Calculated properties

Crystal	Space group	Functional	Result
Ca2AgZn3	Cm	DFT (r2SCAN)	resistivity times mean free path along worst axis 18.1 ×10⁻¹⁶ Ω m²
cubic ZnS(100)/cubic AlP(100), coincidence cell 2	-	r²SCAN+rVV10	valence offset (film less substrate) -0.07 eV
Cs2TiS3	Cmcm	DFT (r2SCAN)	energy of formation -1.64 eV per atom
MgMn2I6	C2/m	r²SCAN+U+rVV10	energy above hull 0.0 meV/atom; density 4.84 g/cm³; formation energy with spin-orbit coupling -0.954 eV/atom